Calculated properties

r²SCAN predicts that CaSb3O7 (Pnma) has a volume of 14.7 Å³ per atom.